Computed values

Within HSE, monoclinic Li$_{3}$Ag$_{2}$Al$_{5}$S$_{10}$ (space group Pc, no. 7) is found to have a HSE06 frequency of the strongest IR mode of 447 cm-1, a maximum IR mode intensity calculated with HSE06 of 1029 km/mol per formula unit, a ΣI_IR/V (all modes, HSE06) of 20.60 km/mol per Å³, a HSE06 IR intensity ratio I$_{max}$/ΣI of 12 % and a highest Γ-point phonon frequency without LO–TO splitting (HSE06) of 503 cm-1.